DFT results

## magnesium metatitanate (No. 63)
DFT-HSE06 results
unit cell volume (Z = 4): 191.8 Å³
volume per atom: 9.590 Å³

## rock-salt hafnium mononitride
SCAN results
conventional cell volume: 90.93 Å³
number of atoms in the cell: 8

## Ca3Mg3PdAl2 (P-62m)
DFT (LDA) results
cell volume (9 atoms): 208.0 Å³
volume per atom: 23.11 Å³

## magnesium germanium nitride (No. 160)
DFT-PBEsol results
unit cell volume (hexagonal axes): 143.7 Å³
number of formula units Z: 3
volume per atom: 11.98 Å³